Compound, Space group, System, Method, Result, experiment
AgFeCl5, P21/m, -, r2SCAN+rVV10, mass per unit volume 2.94 g/cm3; decomposition energy ΔEd (compound minus competing phases) 47 meV/atom; cohesive energy Ec 2.95 eV per atom, -
K4Cu4Fe3S8, "I222, No. 23", -, r²SCAN, mass per unit volume 3.59 g/cm3; decomposition energy ΔEd (compound minus competing phases) -2 meV/atom; cohesive energy Ec 3.85 eV per atom, -
Cr3WO5N, "P1, No. 1", -, r2SCAN+U, mass per unit volume 7.02 g/cm3; decomposition energy ΔEd (compound minus competing phases) 104 meV/atom, -
Ta2Nb2CN2, Pmm2, 2 + 2 superlattice, GGA-PBEsol, mass per unit volume 11.77 g/cm3; ⟨dNN⟩ 2.155 Å; lattice parameter along the a axis 4.376 Å; b-axis length 4.376 Å; c 8.661 Å; average distance from Nb to its 4 nearest neighbors 2.182 Å, -
Rb2SrS2, "Ibam, No. 72", -, r²SCAN, mass per unit volume 2.81 g/cm3; decomposition energy ΔEd (compound minus competing phases) 126 meV/atom; cohesive energy Ec 3.43 eV per atom, -
Pt2NiGe, "Fmmm, No. 69", -, r²SCAN, mass per unit volume 15.61 g/cm3; decomposition energy ΔEd (compound minus competing phases) 16 meV/atom; cohesive energy Ec 5.29 eV per atom; N(EF) 0.25 per eV per atom, -
Y3BeI3, "P-31m, No. 162", -, r²SCAN, mass per unit volume 4.54 g/cm3; cohesive energy Ec 3.74 eV per atom; N(EF) 0.56 per eV per atom, -
TlSO3Cl, P21/m, -, rev-vdW-DF2, mass per unit volume 4.63 g/cm3; decomposition energy ΔEd (compound minus competing phases) -6 meV/atom, -
Hf3NiB2, "Amm2, No. 38", -, GGA-PBE, mass per unit volume 12.09 g/cm3; decomposition energy ΔEd (compound minus competing phases) 94 meV/atom; cohesive energy Ec 6.66 eV per atom; N(EF) 0.57 per eV per atom, -
fluorite uranous oxide, -, -, r²SCAN, mass per unit volume 10.96 g/cm3; cohesive energy Ec 7.39 eV per atom, "density 10.96 g/cm³ (293 K), cohesive energy 7.28 eV per atom (cubic, atomization enthalpy at 298 K, thermochemical cycle)"
rock-salt tin monophosphide, -, -, r²SCAN, mass per unit volume 5.81 g/cm3; cohesive energy Ec 3.32 eV per atom; N(EF) 0.304 per eV per atom, "density 5.86 g/cm³ (NaCl type, high-pressure phase quenched to ambient, powder X-ray diffraction)"
Li2Ni2TeO6, "Cm, No. 8", -, r2SCAN+U, mass per unit volume 4.86 g/cm3; decomposition energy ΔEd (compound minus competing phases) 30 meV/atom, -
SiOS, "Cmc21, No. 36", -, r²SCAN, mass per unit volume 2.17 g/cm3; decomposition energy ΔEd (compound minus competing phases) 38 meV/atom; cohesive energy Ec 5.34 eV per atom, -
Fr4Pd2Br5Cl3, "Pmm2, No. 25", -, r2SCAN+rVV10, mass per unit volume 4.69 g/cm3; decomposition energy ΔEd (compound minus competing phases) 21 meV/atom, -
VIr2Be, "Fm-3m, No. 225", -, r²SCAN, mass per unit volume 14.75 g/cm3; cohesive energy Ec 6.23 eV per atom; N(EF) 0.78 per eV per atom, -
Ta4CoSi, "P4/mcc, No. 124", -, r²SCAN, mass per unit volume 14.22 g/cm3; decomposition energy ΔEd (compound minus competing phases) 25 meV/atom; cohesive energy Ec 7.28 eV per atom; N(EF) 0.71 per eV per atom, -